DFT results

Calculations on C8H20AsLiO4 (C2/c) (at 6 GPa) with LC-ωPBE yield a theoretical bandgap of 6.38 eV.

With r2SCAN+rVV10 with HSE06 band edges, we obtain for Se on the Cd site in CdSc2Se4 (#227) (remark: further charges may be stable) an E(2+/+) - E_VBM of 0.17 eV, an E_CBM - E(2+/+) of 1.18 eV, an E(+/0) - E_VBM of 0.21 eV and an E_CBM - E(+/0) of 1.14 eV.

With DFT (r2SCAN), we obtain for KUSbO6 (#46) a hole effective mass along [001] of 1.6 m₀, an a-axis hole mass mh,a of 2.7 m₀ and a hole effective mass along the b axis of 4.6 m₀.

With r2SCAN+rVV10, we obtain for Ta2Se9 (#2) a DOS effective mass md* of the conduction band of 3.0 m₀, an effective density of states for electrons at T = 300 K of 1.3e+20 per cm³, an energy difference between the first and second conduction bands of 0.00 eV, an effective mass of holes of 2.8 m₀, a density of states effective mass of holes of 3.4 m₀ and an effective density of states for holes at T = 300 K of 1.6e+20 per cm³.

With r2SCAN+rVV10 shifted to the HSE06 gap, we obtain for GdI2Cl (#12) a static refractive index n(0) of 1.90, an electronic dielectric constant of 3.62, a real part of the complex refractive index at 589 nm of 1.95, a Δn(λ → ∞) of 0.089, a birefringence at 589 nm of 0.103 and an Abbe coefficient of 24.

Calculations on FeF6 (#15) with r2SCAN+U+rVV10 yield an average Bader volume per Fe atom of 6.6 Å^3 and an average Bader volume per F atom of 13.9 Å^3.

Calculations on Au3Bi (P63/mmc) with DFT (r2SCAN) yield a volume-normalized absorption cross section of a small nanosphere in water (400–700 nm) of 14 μm²/μm³ and a volume-normalized absorption cross section of a small nanosphere in water (700–1350 nm) of 3.4 μm²/μm³.

With DFT (r2SCAN), we obtain for La2TiPd3Sn4 (P-4m2) a Vzz(La) of 4.38 ×10²¹ V/m², a (Vxx − Vyy)/Vzz at the La site of 0.80, a magnitude of e²qQ/h at the La site of 21.8 MHz, a maximum lanthanum nuclear quadrupole resonance (NQR) frequency of 4.35 MHz, a Vzz(Ti) of -0.91 ×10²¹ V/m² and a (Vxx − Vyy)/Vzz at the Ti site of 0.00.

With DFT (r2SCAN), we obtain for Ca2Cu2US5 (#12) a U magnetic moment of 1.93 μB.

With DFT (r2SCAN), we obtain for the (112) face of ordered MgSe0.2S0.8 (#139) (outermost layer MgSe, subsurface MgS, from the bulk band edges) a surface electron affinity of 2.37 eV.

With DFT (r2SCAN), we obtain for VRh6Ir (#123) an Im ε_inter at ħω = 3 eV of 18 and an Im ε_inter at ħω = 5 eV of 4.6.

Calculations on SrYCoO4 (#107) with r2SCAN+U yield a bulk elastic modulus of 171 GPa.